Calculated properties

Formula; Space group; Functional; Result
L12 Ni3Pt; Pm-3m; EAM (force field); "unit-cell volume 45.80 Å³; number of formula units Z 1; volume per atom 11.45 Å³"
Ba2Al3Si; P-6m2; DFT (r2SCAN); unit-cell volume (Z = 1) 178.4 Å³
ScCaBa2Sb2; P-4m2; HSE12s; unit-cell volume (6 atoms) 211.3 Å³
Al2Ga3N2P3; Cm; DFT (PBEsol); unit-cell volume (20 atoms) 319.2 Å³
CrGa15Si16O48; Cm; DFT (r2SCAN); unit-cell volume (Z = 2) 1830 Å³
zinc-blende SnGe; -; DFT (PBE); "unit-cell volume 244.3 Å³; number of formula units Z 4"
ZrHf; P-6m2; SevenNet-0 (machine-learned potential); "unit-cell volume 46.00 Å³; number of formula units Z 1"
IrPdAg2F8; P-1; DFT (r2SCAN); unit-cell volume (12 atoms) 176.6 Å³
ZrHf3S5Te3; P3m1; r2SCAN+D3(BJ); "unit-cell volume 305.1 Å³; number of formula units Z 1; volume per atom 25.43 Å³"
TlPbLuF6; P-6; hybrid DFT (HSE06); unit-cell volume (Z = 1) 135.0 Å³
CrCoO3; R-3; hybrid DFT (HSE06); "unit-cell volume (hexagonal axes) 270.4 Å³; number of formula units Z 6"
SiC; P-4m2; MS2; "unit-cell volume (Z = 4) 84.16 Å³; volume per atom 10.52 Å³"
Rb3P; P63/mmc; SCAN; "unit-cell volume 322.0 Å³; number of atoms in the cell 8"
B2AsSb; P-4m2; DFT (PBEsol); "unit-cell volume (4 atoms) 62.45 Å³; volume per atom 15.61 Å³"
Al3Ga3P4N2; P3m1; PET-OMAD-S (machine-learned potential); "unit-cell volume 201.3 Å³; number of formula units Z 1"
In5NiZr2; P42/mnm; DFT (r2SCAN); unit-cell volume (Z = 4) 685.4 Å³